According to r2SCAN+rVV10, monoclinic C14H10HgN6S2 [#15] has an isochoric heat capacity CV at T = 50 K of 109 J/(mol K), an isochoric heat capacity CV at T = 100 K of 182 J/(mol K), an isochoric heat capacity CV at T = 200 K of 277 J/(mol K), an isochoric heat capacity CV at T = 298 K of 360 J/(mol K), an isochoric heat capacity CV at T = 600 K of 548 J/(mol K) and an isochoric heat capacity CV at T = 1000 K of 667 J/(mol K). At the r2SCAN+rVV10 level, monoclinic SrZnSb [#12] shows an isochoric heat capacity CV at T = 50 K of 35.4 J/(mol K), an isochoric heat capacity CV at T = 100 K of 59.7 J/(mol K), an isochoric heat capacity CV at T = 200 K of 70.5 J/(mol K), an isochoric heat capacity CV at T = 298 K of 72.9 J/(mol K), an isochoric heat capacity CV at T = 600 K of 74.4 J/(mol K) and an isochoric heat capacity CV at T = 1000 K of 74.7 J/(mol K).